When LiSmSe2 (R-3m) is calculated with PBEsol, the volume of the conventional unit cell (hexagonal axes, 12 atoms) is 277.6 Å³.
When Sc3InN4 (R-3m) is calculated with PBE, the conventional cell volume (hexagonal axes, 24 atoms) is 284.4 Å³.
When Rb6TeSF2 (Fm-3m) is calculated with LDA, the cell volume V (40 atoms) is 1159 Å³ and the volume per atom is 28.97 Å³.
When Sn3HfS4Se4 (Pm) is calculated with PBE+D3(BJ), the volume of the conventional unit cell (Z = 1) is 287.5 Å³.
When AgNa2KO2 (I4mm) is calculated with PBEsol, the cell volume (Z = 2) is 218.1 Å³ and the volume per atom is 18.17 Å³.
We ran rev-vdW-DF2 on SnGeO3 (Cmcm) and found that its cell volume is 252.1 Å³ and its number of atoms in the cell is 20.
When LiSiNO (Pmmn) is calculated with MACE-MPA-0+D3(BJ) (machine-learned potential), the volume of the unit cell is 61.34 Å³ and the number of formula units Z is 2.
When L12 AuCu3 (Pm-3m) is calculated with PBE, the unit cell volume (4 atoms) is 53.83 Å³ and the volume per atom is 13.46 Å³.
We ran r²SCAN on AlAuCa (Pnma) and found that its unit cell volume is 254.3 Å³ and its number of atoms in the cell is 12.
When Si3CGe2 (I-4m2) is calculated with HSE06, the cell volume V is 204.6 Å³, the number of atoms in the cell is 12 and the volume per atom is 17.05 Å³.
When Ag2CdSnSe2Te2 (C2) is calculated with PBEsol, the volume of the conventional unit cell (Z = 2) is 479.3 Å³ and the volume per atom is 29.95 Å³.
When WC-type NbN (P-6m2) is calculated with PET-OMat-S (machine-learned potential), the unit cell volume is 22.22 Å³ and the number of formula units Z is 1.